At the MACE-MPA-0+D3(BJ) (machine-learned potential) level, CuAlF₆ (#147) (-2.4% isotropic strain within the (0001) plane) shows a strain energy E_s of 2.660 meV per atom and a mean in-plane stress σ_∥ (positive = tensile) of -1.591 GPa.
According to MACE-MPA-0 (machine-learned potential), B1 ZrN (biaxially strained by -2.4% in the (111) plane, cell otherwise fixed) has a strain energy E_s of 26.95 meV per atom and a mean in-plane stress σ_∥ (positive = tensile) of -15.74 GPa.
At the PBEsol level, PbCdSn₂Se₄ (#10) (ε_[100] = -1.5%, uniaxial) shows a strain energy E_s of 0.885 meV per atom and a tension-positive uniaxial stress of -0.723 GPa.
At the non-SCC DFTB (tight binding) level, cubic Si₃N₄ (biaxially strained by +3% in the (111) plane, cell otherwise fixed) shows a strain energy E_s of 21.34 meV per atom and a mean in-plane stress σ_∥ (positive = tensile) of 11.71 GPa.